Simulation summary

| formula | symmetry | functional | result |
|---|---|---|---|
| Sr-Zn compound Sr4Zn | Pm-3m | LDA | unit cell volume 222.0 Å³; number of atoms in the cell 5 |
| Fe-In-Pb compound Fe2InPb | Imm2 | PET-OMat-S (machine-learned potential) | unit cell volume 453.8 Å³; number of formula units Z 6 |
| Sr-Zn-Sn compound Sr2Zn5Sn3 | Ibam | r2SCAN | cell volume V 919.6 Å³; number of atoms in the cell 40; volume per atom 22.99 Å³ |
| Pb4FeSb3O13 | R3m | r²SCAN+U | unit-cell volume (hexagonal axes) 871.3 Å³; number of formula units Z 3 |
| indium oxide | C2/m | PBE | unit-cell volume 288.9 Å³; number of formula units Z 4 |
| Ti-Mn-Ru compound Ti2MnRu | Fm-3m | PET-OMat-S (machine-learned potential) | volume of the unit cell (Z = 4) 223.4 Å³; volume per atom 13.96 Å³ |
| Cs3PdF5 | P4/mbm | r2SCAN | unit cell volume (Z = 2) 412.4 Å³; volume per atom 22.91 Å³ |
| Ta-Mo-Co compound Ta2MoCo | Fm-3m | MACE-MPA-0 (machine-learned potential) | unit cell volume (16 atoms) 248.6 Å³ |